{"formula": "Zr3O3N2", "sg": "Cm", "xc": "r2SCAN", "highest linear electro-optical (Pockels) coefficient [pm/V]": 2.59, "maximum electro-optic figure of merit n³r [pm/V]": 33.8, "highest n³r normalized by the relative permittivity in the field direction [pm/V]": 1.75}
{"formula": "monoclinic C8H4O4Sn", "sg": "C2", "xc": "r2SCAN and r2SCAN+rVV10", "highest linear electro-optical (Pockels) coefficient [pm/V]": 3.65, "maximum electro-optic figure of merit n³r [pm/V]": 21.7, "highest n³r normalized by the relative permittivity in the field direction [pm/V]": 3.10}
{"formula": "orthorhombic BeSiAsP", "sg": "I212121", "xc": "r2SCAN", "highest linear electro-optical (Pockels) coefficient [pm/V]": 0.96, "maximum electro-optic figure of merit n³r [pm/V]": 26.7, "highest n³r normalized by the relative permittivity in the field direction [pm/V]": 2.60}
{"formula": "HIO3", "sg": "P212121", "xc": "r2SCAN and r2SCAN+rVV10", "highest linear electro-optical (Pockels) coefficient [pm/V]": 7.21, "maximum electro-optic figure of merit n³r [pm/V]": 58.1, "highest n³r normalized by the relative permittivity in the field direction [pm/V]": 6.52}
{"formula": "cubic Y2(CO3)3 (yttrium carbonate)", "sg": "I213", "xc": "r2SCAN", "highest linear electro-optical (Pockels) coefficient [pm/V]": 0.54, "maximum electro-optic figure of merit n³r [pm/V]": 2.35, "highest n³r normalized by the relative permittivity in the field direction [pm/V]": 0.32, "n": 1.629}
{"formula": "monoclinic GaAlSe3", "sg": "Cc", "xc": "r2SCAN and r2SCAN+rVV10", "highest linear electro-optical (Pockels) coefficient [pm/V]": 7.76, "maximum electro-optic figure of merit n³r [pm/V]": 127, "highest n³r normalized by the relative permittivity in the field direction [pm/V]": 12.2}
{"formula": "KBa2P5O15", "sg": "Pc", "xc": "r2SCAN", "highest linear electro-optical (Pockels) coefficient [pm/V]": 1.08, "maximum electro-optic figure of merit n³r [pm/V]": 4.22, "highest n³r normalized by the relative permittivity in the field direction [pm/V]": 0.57}
{"formula": "trigonal Y6MgSi2S14", "sg": "P3", "xc": "r2SCAN", "highest linear electro-optical (Pockels) coefficient [pm/V]": 1.38, "maximum electro-optic figure of merit n³r [pm/V]": 22.5, "highest n³r normalized by the relative permittivity in the field direction [pm/V]": 1.17}